Calculated properties

Crystal; Space group; Method; Remark; Result
La₃SnC₂; #139; MACE-MPA-0 (machine-learned potential); -; lowest optical phonon at the zone centre (negative if imaginary) 26.55 cm⁻¹
Ba₂YAuO₆; #225; r2SCAN meta-GGA; -; "lowest optical phonon at the zone centre (negative if imaginary) 61.25 cm⁻¹; mean lattice thermal conductivity at 300 K 6.068 W/(m K); mean lattice thermal conductivity at 300 K with a single isotope of each element 6.091 W/(m K)"
Co₃Ge; #139; r2SCAN meta-GGA; doubtful; lowest optical phonon at the zone centre (negative if imaginary) 167.2 cm⁻¹
ZrCu4ZnAl2; P4/mmm; MACE-MPA-0 (machine-learned potential); -; lowest optical phonon at the zone centre (negative if imaginary) 65.22 cm⁻¹